formula; space group; functional; result
C40 titanium disilicide; #180; rMS-RPBEl; "volume of the conventional unit cell 127.3 Å³; number of formula units Z 3; volume per atom 14.14 Å³"
Mg17PtAl11; #8; r²SCAN; volume of the conventional unit cell (Z = 2) 1121 Å³